Q: What does r²SCAN+rVV10 give for amorphous Hf0.64Al0.36O1.3N0.35 (remark: a learned potential made the glass)?
A: The Cahill minimum lattice thermal conductivity at room temperature is 1.0 W/(m K), the high-temperature limit of the Cahill-Pohl minimum thermal conductivity is 1.2 W/(m K), the longitudinal speed of sound is 5.32 km s⁻¹ and the shear sound velocity is 2.76 km s⁻¹.

Q: What does r²SCAN+rVV10 give for amorphous HfO2-Al2O3-TiO2 (30.5 mol% TiO2 and 22 mol% Al2O3, balance HfO2) (remark: a learned potential made the glass)?
A: The Cahill minimum lattice thermal conductivity at room temperature is 1.1 W/(m K), the high-temperature limit of the Cahill-Pohl minimum thermal conductivity is 1.3 W/(m K), the longitudinal speed of sound is 5.74 km s⁻¹ and the shear sound velocity is 3.07 km s⁻¹.

Q: What does r²SCAN+rVV10 give for amorphous In58Ge23Mg19 oxide (remark: a learned potential made the glass)?
A: The Cahill minimum lattice thermal conductivity at room temperature is 0.92 W/(m K), the high-temperature limit of the Cahill-Pohl minimum thermal conductivity is 1.0 W/(m K), the longitudinal speed of sound is 5.03 km s⁻¹ and the shear sound velocity is 2.53 km s⁻¹.

Task: estimate the r²SCAN+rVV10 result for amorphous HfO2-SiO2-MgO (24 mol% SiO2 and 19 mol% MgO, balance HfO2) (remark: a learned potential made the glass).
Answer: Cahill minimum lattice thermal conductivity at room temperature 0.95 W/(m K), high-temperature limit of the Cahill-Pohl minimum thermal conductivity 1.1 W/(m K), longitudinal speed of sound 4.98 km s⁻¹ and shear sound velocity 2.57 km s⁻¹

Task: estimate the r²SCAN+rVV10 result for amorphous Nb2O5-TiO2 (39.9 mol% Nb2O5, balance TiO2) (remark: a learned potential made the glass).
Answer: Cahill minimum lattice thermal conductivity at room temperature 0.94 W/(m K), high-temperature limit of the Cahill-Pohl minimum thermal conductivity 1.1 W/(m K), longitudinal speed of sound 5.14 km s⁻¹ and shear sound velocity 2.77 km s⁻¹

Task: estimate the r²SCAN+rVV10 result for amorphous CaO-doped SiO2 (5 mol% CaO) (remark: a learned potential made the glass).
Answer: Cahill minimum lattice thermal conductivity at room temperature 1.0 W/(m K), high-temperature limit of the Cahill-Pohl minimum thermal conductivity 1.2 W/(m K), longitudinal speed of sound 5.81 km s⁻¹ and shear sound velocity 3.43 km s⁻¹

Task: estimate the r²SCAN+rVV10 result for amorphous SiO2/Al2O3-doped HfO2 (19.7 mol% SiO2 and 3.6 mol% Al2O3) (remark: a learned potential made the glass).
Answer: Cahill minimum lattice thermal conductivity at room temperature 0.89 W/(m K), high-temperature limit of the Cahill-Pohl minimum thermal conductivity 0.98 W/(m K), longitudinal speed of sound 4.61 km s⁻¹ and shear sound velocity 2.49 km s⁻¹

Q: What does r²SCAN+rVV10 give for amorphous Zr42Al23Hf18Si17 oxide (remark: a learned potential made the glass)?
A: The Cahill minimum lattice thermal conductivity at room temperature is 1.1 W/(m K), the high-temperature limit of the Cahill-Pohl minimum thermal conductivity is 1.3 W/(m K), the longitudinal speed of sound is 5.86 km s⁻¹ and the shear sound velocity is 3.09 km s⁻¹.

Task: estimate the r²SCAN+rVV10 result for amorphous La2O3-ZrO2 (42.9 mol% La2O3, balance ZrO2) (remark: a learned potential made the glass).
Answer: Cahill minimum lattice thermal conductivity at room temperature 0.84 W/(m K), high-temperature limit of the Cahill-Pohl minimum thermal conductivity 0.93 W/(m K), longitudinal speed of sound 5.03 km s⁻¹ and shear sound velocity 2.58 km s⁻¹

Q: What does r²SCAN+rVV10 give for amorphous Sb36Se33Te31 (remark: a learned potential made the glass; its conductivities tend to be high)?
A: The Cahill minimum lattice thermal conductivity at room temperature is 0.25 W/(m K), the high-temperature limit of the Cahill-Pohl minimum thermal conductivity is 0.25 W/(m K), the longitudinal speed of sound is 2.24 km s⁻¹ and the shear sound velocity is 1.20 km s⁻¹.

Q: What does r²SCAN+rVV10 give for amorphous Ge38Se36Sb26 (remark: a learned potential made the glass; its conductivities tend to be high)?
A: The Cahill minimum lattice thermal conductivity at room temperature is 0.35 W/(m K), the high-temperature limit of the Cahill-Pohl minimum thermal conductivity is 0.36 W/(m K), the longitudinal speed of sound is 2.82 km s⁻¹ and the shear sound velocity is 1.57 km s⁻¹.

Q: What does r²SCAN+rVV10 give for amorphous In0.59Zn0.41O1.295 (remark: a learned potential made the glass)?
A: The Cahill minimum lattice thermal conductivity at room temperature is 0.88 W/(m K), the high-temperature limit of the Cahill-Pohl minimum thermal conductivity is 0.97 W/(m K), the longitudinal speed of sound is 4.88 km s⁻¹ and the shear sound velocity is 2.40 km s⁻¹.

Task: estimate the r²SCAN+rVV10 result for amorphous TiO2-Ta2O5-HfO2-TeO2 (22.9 mol% TeO2, 14.3 mol% Ta2O5 and 8 mol% HfO2, balance TiO2) (remark: a learned potential made the glass).
Answer: Cahill minimum lattice thermal conductivity at room temperature 0.82 W/(m K), high-temperature limit of the Cahill-Pohl minimum thermal conductivity 0.88 W/(m K), longitudinal speed of sound 4.21 km s⁻¹ and shear sound velocity 2.39 km s⁻¹

Task: estimate the r²SCAN+rVV10 result for amorphous Si0.05B0.15C0.8 (2.049 g/cm3) (remark: a learned potential made the glass).
Answer: Cahill minimum lattice thermal conductivity at room temperature 1.7 W/(m K), high-temperature limit of the Cahill-Pohl minimum thermal conductivity 2.8 W/(m K), longitudinal speed of sound 11.1 km s⁻¹ and shear sound velocity 6.37 km s⁻¹

Q: What does r²SCAN+rVV10 give for amorphous As25Te57Se18 (remark: a learned potential made the glass; its conductivities tend to be high)?
A: The Cahill minimum lattice thermal conductivity at room temperature is 0.23 W/(m K), the high-temperature limit of the Cahill-Pohl minimum thermal conductivity is 0.23 W/(m K), the longitudinal speed of sound is 2.12 km s⁻¹ and the shear sound velocity is 1.11 km s⁻¹.

Q: What does r²SCAN+rVV10 give for amorphous S51Ge23As20In6 (remark: a learned potential made the glass; its conductivities tend to be high)?
A: The Cahill minimum lattice thermal conductivity at room temperature is 0.39 W/(m K), the high-temperature limit of the Cahill-Pohl minimum thermal conductivity is 0.40 W/(m K), the longitudinal speed of sound is 3.00 km s⁻¹ and the shear sound velocity is 1.65 km s⁻¹.

Task: estimate the r²SCAN+rVV10 result for amorphous Se72Ge16Sn12 (remark: a learned potential made the glass; its conductivities tend to be high).
Answer: Cahill minimum lattice thermal conductivity at room temperature 0.25 W/(m K), high-temperature limit of the Cahill-Pohl minimum thermal conductivity 0.26 W/(m K), longitudinal speed of sound 2.20 km s⁻¹ and shear sound velocity 1.19 km s⁻¹

Task: estimate the r²SCAN+rVV10 result for amorphous Ta2O5-BaO-SiO2 (32.6 mol% BaO and 25.5 mol% SiO2, balance Ta2O5) (remark: a learned potential made the glass).
Answer: Cahill minimum lattice thermal conductivity at room temperature 0.70 W/(m K), high-temperature limit of the Cahill-Pohl minimum thermal conductivity 0.75 W/(m K), longitudinal speed of sound 3.89 km s⁻¹ and shear sound velocity 2.15 km s⁻¹

Q: What does r²SCAN+rVV10 give for amorphous Ga28Se72 (remark: a learned potential made the glass; its conductivities tend to be high)?
A: The Cahill minimum lattice thermal conductivity at room temperature is 0.33 W/(m K), the high-temperature limit of the Cahill-Pohl minimum thermal conductivity is 0.33 W/(m K), the longitudinal speed of sound is 2.60 km s⁻¹ and the shear sound velocity is 1.43 km s⁻¹.

Task: estimate the r²SCAN+rVV10 result for amorphous Si0.47C0.53 (2.406 g/cm3) (remark: a learned potential made the glass; the glass is under strong stress).
Answer: Cahill minimum lattice thermal conductivity at room temperature 1.5 W/(m K), high-temperature limit of the Cahill-Pohl minimum thermal conductivity 2.1 W/(m K), longitudinal speed of sound 9.52 km s⁻¹ and shear sound velocity 6.14 km s⁻¹

Q: What does r²SCAN+rVV10 give for amorphous Te52S35Ge13 (remark: a learned potential made the glass; its conductivities tend to be high)?
A: The Cahill minimum lattice thermal conductivity at room temperature is 0.26 W/(m K), the high-temperature limit of the Cahill-Pohl minimum thermal conductivity is 0.27 W/(m K), the longitudinal speed of sound is 2.32 km s⁻¹ and the shear sound velocity is 1.25 km s⁻¹.

Q: What does r²SCAN+rVV10 give for amorphous Ta82Al18 oxide (remark: a learned potential made the glass)?
A: The Cahill minimum lattice thermal conductivity at room temperature is 0.78 W/(m K), the high-temperature limit of the Cahill-Pohl minimum thermal conductivity is 0.84 W/(m K), the longitudinal speed of sound is 4.05 km s⁻¹ and the shear sound velocity is 2.27 km s⁻¹.

Task: estimate the r²SCAN+rVV10 result for amorphous B70P30 oxide (remark: a learned potential made the glass).
Answer: Cahill minimum lattice thermal conductivity at room temperature 1.1 W/(m K), high-temperature limit of the Cahill-Pohl minimum thermal conductivity 1.2 W/(m K), longitudinal speed of sound 5.38 km s⁻¹ and shear sound velocity 3.18 km s⁻¹

Q: What does r²SCAN+rVV10 give for amorphous Al2O3-HfO2 (43.9 mol% Al2O3, balance HfO2) (remark: a learned potential made the glass)?
A: The Cahill minimum lattice thermal conductivity at room temperature is 1.1 W/(m K), the high-temperature limit of the Cahill-Pohl minimum thermal conductivity is 1.3 W/(m K), the longitudinal speed of sound is 5.92 km s⁻¹ and the shear sound velocity is 3.15 km s⁻¹.

Q: What does r²SCAN+rVV10 give for amorphous As35Sb12Te53 (remark: a learned potential made the glass; its conductivities tend to be high)?
A: The Cahill minimum lattice thermal conductivity at room temperature is 0.25 W/(m K), the high-temperature limit of the Cahill-Pohl minimum thermal conductivity is 0.25 W/(m K), the longitudinal speed of sound is 2.23 km s⁻¹ and the shear sound velocity is 1.21 km s⁻¹.

Task: estimate the r²SCAN+rVV10 result for amorphous Sb11Te50Se39 (remark: a learned potential made the glass; its conductivities tend to be high).
Answer: Cahill minimum lattice thermal conductivity at room temperature 0.24 W/(m K), high-temperature limit of the Cahill-Pohl minimum thermal conductivity 0.24 W/(m K), longitudinal speed of sound 2.18 km s⁻¹ and shear sound velocity 1.15 km s⁻¹

Task: estimate the r²SCAN+rVV10 result for amorphous Si64Mg36 oxynitride with 63% N (remark: a learned potential made the glass).
Answer: Cahill minimum lattice thermal conductivity at room temperature 1.4 W/(m K), high-temperature limit of the Cahill-Pohl minimum thermal conductivity 2.0 W/(m K), longitudinal speed of sound 8.46 km s⁻¹ and shear sound velocity 4.78 km s⁻¹

Task: estimate the r²SCAN+rVV10 result for amorphous HfO2-SiO2 (36 mol% SiO2, balance HfO2) (remark: a learned potential made the glass).
Answer: Cahill minimum lattice thermal conductivity at room temperature 0.90 W/(m K), high-temperature limit of the Cahill-Pohl minimum thermal conductivity 0.98 W/(m K), longitudinal speed of sound 4.48 km s⁻¹ and shear sound velocity 2.55 km s⁻¹

Q: What does r²SCAN+rVV10 give for amorphous SiO2-CaO-Y2O3 (34 mol% CaO and 6.4 mol% Y2O3, balance SiO2) (remark: a learned potential made the glass)?
A: The Cahill minimum lattice thermal conductivity at room temperature is 1.0 W/(m K), the high-temperature limit of the Cahill-Pohl minimum thermal conductivity is 1.2 W/(m K), the longitudinal speed of sound is 5.81 km s⁻¹ and the shear sound velocity is 3.20 km s⁻¹.

Task: estimate the r²SCAN+rVV10 result for amorphous TiO2-Ta2O5-Sc2O3-ZrO2 (13.8 mol% Ta2O5, 6 mol% Sc2O3 and 6 mol% ZrO2, balance TiO2) (remark: a learned potential made the glass).
Answer: Cahill minimum lattice thermal conductivity at room temperature 1.1 W/(m K), high-temperature limit of the Cahill-Pohl minimum thermal conductivity 1.2 W/(m K), longitudinal speed of sound 5.50 km s⁻¹ and shear sound velocity 2.98 km s⁻¹

Task: estimate the r²SCAN+rVV10 result for amorphous As32Se68 (remark: a learned potential made the glass; its conductivities tend to be high).
Answer: Cahill minimum lattice thermal conductivity at room temperature 0.25 W/(m K), high-temperature limit of the Cahill-Pohl minimum thermal conductivity 0.25 W/(m K), longitudinal speed of sound 2.11 km s⁻¹ and shear sound velocity 1.10 km s⁻¹

Task: estimate the r²SCAN+rVV10 result for amorphous In55Zn26W19 oxide (remark: a learned potential made the glass).
Answer: Cahill minimum lattice thermal conductivity at room temperature 0.83 W/(m K), high-temperature limit of the Cahill-Pohl minimum thermal conductivity 0.91 W/(m K), longitudinal speed of sound 4.56 km s⁻¹ and shear sound velocity 2.26 km s⁻¹